Within G0W0 from r²SCAN, before the exciton, YScO$_{3}$ (Ibca) is found to have a calculated fundamental gap from G0W0 without electron–hole interaction of 6.24 eV.